Simulation summary

Compound, Symmetry, Theory, Result
HfTiAu, P4/nmm, LDA, DOS near EF (about ±0.2 eV) 0.453 states/eV per atom
AgIn, P-6m2, r²SCAN, ⟨V_Bader⟩(Ag) 20.2 Å³; ⟨V_Bader⟩(In) 20.9 Å³